PET-OMAD-S (machine-learned potential) predicts that Cu<sub>2</sub>NI (C2) has a unit cell volume (8 atoms) of 154.6 Å³ and a volume per atom of 19.32 Å³. r2SCAN+rVV10 predicts that NaScIn2Br6 (R3) has a unit cell volume (hexagonal axes) of 928.8 Å³ and a number of formula units Z of 3. MACE-MPA-0 (machine-learned potential) gives SnO<sub>2</sub> (P3<sub>1</sub>21) a unit cell volume (9 atoms) of 174.2 Å³. r2SCAN+rVV10 predicts that KSb2TlZn2 (No. 164) has a unit cell volume (6 atoms) of 177.8 Å³. r2SCAN+U predicts that CoMoNi2O6 (No. 2) has a unit cell volume (Z = 8) of 838.4 Å³. r2SCAN predicts that Sc4GeS3 (I4/mmm) has a unit cell volume (16 atoms) of 297.3 Å³. PBEsol0 gives Pb<sub>3</sub>SnO<sub>6</sub> (R-3) a unit cell volume (hexagonal axes) of 416.7 Å³ and a number of formula units Z of 3. r2SCANh predicts that BiMnO<sub>3</sub> (C2/c) has a unit cell volume of 494.8 Å³ and a number of atoms in the cell of 40. r2SCAN predicts that ScPd<sub>2</sub>Al<sub>3</sub> (P6/mmm) has a unit cell volume (Z = 1) of 99.54 Å³. r2SCAN+U gives Sr<sub>2</sub>VMoO<sub>6</sub> (Fmm2) a unit cell volume of 980.0 Å³ and a number of formula units Z of 8. r2SCAN gives NaZr<sub>2</sub>Ta<sub>4</sub>Bi<sub>2</sub> (I4/mmm) a unit cell volume of 404.6 Å³, a number of atoms in the cell of 18 and a volume per atom of 22.48 Å³. r2SCAN+U+rVV10 gives FeCl<sub>4</sub> (Cmmm) a unit cell volume of 226.6 Å³ and a number of formula units Z of 2. r2SCAN+U gives MgAlCrO4 (Imma) a unit cell volume (28 atoms) of 277.5 Å³ and a volume per atom of 9.910 Å³. r2SCAN gives MnRh2Zn (P4/mmm) a unit cell volume of 54.20 Å³ and a number of atoms in the cell of 4. HSE06 gives La<sub>4</sub>Ti<sub>3</sub>O<sub>8</sub>S<sub>4</sub> (C2) a unit cell volume (Z = 4) of 1218 Å³. r2SCAN predicts that Rb<sub>3</sub>K<sub>2</sub>CuP<sub>2</sub> (R-3m) has a unit cell volume (hexagonal axes, 24 atoms) of 739.6 Å³.